Calculated properties

Q: What does r²SCAN give for Ra2YbBiO6 [Fm-3m]?
A: The magnitude of the Yb spin magnetic moment with spin-orbit coupling is 0.85 μ_B.

Q: What does r²SCAN give for rhombohedral Hf₃VZn₈ intermetallic [#160]?
A: The magnitude of the V spin magnetic moment with spin-orbit coupling is 2.47 μ_B and the total spin mag. moment incl. SO coupling is 1.31 μB per formula unit.

Q: What does r2SCAN+rVV10 give for tetragonal RbMnSb (rubidium manganese antimonide) [#129]?
A: The magnitude of the Mn spin magnetic moment with spin-orbit coupling is 4.27 μ_B.

Task: estimate the r²SCAN result for orthorhombic Co₅Ni₆Pt intermetallic [#65].
Answer: magnitude of the Co spin magnetic moment with spin-orbit coupling 2.02 μ_B, magnitude of the Ni spin magnetic moment with spin-orbit coupling 0.80 μ_B, magnitude of the Pt spin magnetic moment with spin-orbit coupling 0.35 μ_B and total spin mag. moment incl. SO coupling 14.16 μB per formula unit

Task: estimate the r²SCAN result for Li2Cu2PuSe4 [C2/m].
Answer: magnitude of the Pu spin magnetic moment with spin-orbit coupling 4.13 μ_B

Task: estimate the r2SCAN+rVV10 result for Pu2SeS2 [Immm].
Answer: magnitude of the Pu spin magnetic moment with spin-orbit coupling 4.52 μ_B

Q: What does r²SCAN give for monoclinic La₂Ce₃PuN₆ (lanthanum cerium plutonium nitride) [#12]?
A: The magnitude of the Ce spin magnetic moment with spin-orbit coupling is 0.45 μ_B and the magnitude of the Pu spin magnetic moment with spin-orbit coupling is 4.04 μ_B.

Q: What does r²SCAN give for tetragonal CoIrZn intermetallic [#107]?
A: The magnitude of the Co spin magnetic moment with spin-orbit coupling is 1.93 μ_B, the magnitude of the Ir spin magnetic moment with spin-orbit coupling is 0.56 μ_B and the total spin mag. moment incl. SO coupling is 2.36 μB per formula unit.

Q: What does r²SCAN give for Ba2EuTaO6 [R-3]?
A: The magnitude of the Eu spin magnetic moment with spin-orbit coupling is 5.89 μ_B and the total spin mag. moment incl. SO coupling is 5.97 μB per formula unit.

Q: What does r²SCAN give for trigonal Rb₃U₂PuO₉ (rubidium uranium plutonium oxide) [#164]?
A: The magnitude of the U spin magnetic moment with spin-orbit coupling is 0.38 μ_B and the magnitude of the Pu spin magnetic moment with spin-orbit coupling is 3.38 μ_B.

Q: What does r²SCAN give for orthorhombic FePtCu₂ intermetallic [#25]?
A: The magnitude of the Fe spin magnetic moment with spin-orbit coupling is 3.22 μ_B and the magnitude of the Pt spin magnetic moment with spin-orbit coupling is 0.27 μ_B.

Task: estimate the r²SCAN result for orthorhombic NpCr₂Ge₂ (neptunium chromium germanide) [#71].
Answer: magnitude of the Np spin magnetic moment with spin-orbit coupling 3.52 μ_B and magnitude of the Cr spin magnetic moment with spin-orbit coupling 3.11 μ_B

Task: estimate the r²SCAN result for cubic TiCo₄Au intermetallic [#216].
Answer: magnitude of the Ti spin magnetic moment with spin-orbit coupling 0.89 μ_B, magnitude of the Co spin magnetic moment with spin-orbit coupling 1.83 μ_B and total spin mag. moment incl. SO coupling 5.73 μB per formula unit

Task: estimate the r2SCAN+U result for rhombohedral CoIrF₆ (cobalt iridium fluoride) [#148].
Answer: magnitude of the Co spin magnetic moment with spin-orbit coupling 2.62 μ_B

Task: estimate the r2SCAN+U result for SrCoCmSbO6 [Cm].
Answer: magnitude of the Co spin magnetic moment with spin-orbit coupling 2.61 μ_B and Cm spin moment magnitude (with SOC) 6.25 μ_B

Task: estimate the r²SCAN result for hexagonal CeHg₂ intermetallic [#191].
Answer: magnitude of the Ce spin magnetic moment with spin-orbit coupling 1.22 μ_B and total spin mag. moment incl. SO coupling 1.43 μB per formula unit

Q: What does r²SCAN give for cubic TlCeF₆ (thallium cerium fluoride) [#225]?
A: The magnitude of the Tl spin magnetic moment with spin-orbit coupling is 0.19 μ_B, the magnitude of the Ce spin magnetic moment with spin-orbit coupling is 0.28 μ_B and the total spin mag. moment incl. SO coupling is 0.99 μB per formula unit.

Task: estimate the r²SCAN result for TlNiPuS3 [Cmcm].
Answer: magnitude of the Ni spin magnetic moment with spin-orbit coupling 1.02 μ_B, magnitude of the Pu spin magnetic moment with spin-orbit coupling 4.05 μ_B, magnitude of the S spin magnetic moment with spin-orbit coupling 0.13 μ_B and total spin mag. moment incl. SO coupling 2.85 μB per formula unit

Q: What does r²SCAN give for cubic Ti₆InSn intermetallic [#200]?
A: The magnitude of the Ti spin magnetic moment with spin-orbit coupling is 0.83 μ_B and the total spin mag. moment incl. SO coupling is 7.06 μB per formula unit.

Q: What does r2SCAN+U give for triclinic ZnPuF₆·3H₂O [#2]?
A: The magnitude of the Pu spin magnetic moment with spin-orbit coupling is 3.41 μ_B and the total spin mag. moment incl. SO coupling is 3.85 μB per formula unit.

Task: estimate the r2SCAN+U result for trigonal Ra₃MnSn₂O₉ (radium manganese tin oxide) [#164].
Answer: magnitude of the Mn spin magnetic moment with spin-orbit coupling 2.76 μ_B

Task: estimate the r²SCAN result for cubic Cs₄TlCa₃F₁₂ (cesium thallium calcium fluoride) [#229].
Answer: magnitude of the Tl spin magnetic moment with spin-orbit coupling 0.23 μ_B

Task: estimate the r²SCAN result for monoclinic BaYb₂Si₃O₁₀ [#11].
Answer: magnitude of the Yb spin magnetic moment with spin-orbit coupling 0.87 μ_B

Task: estimate the r²SCAN result for orthorhombic EuY₂TaO₇ (europium yttrium tantalum oxide) [#63].
Answer: magnitude of the Eu spin magnetic moment with spin-orbit coupling 5.98 μ_B and total spin mag. moment incl. SO coupling 5.98 μB per formula unit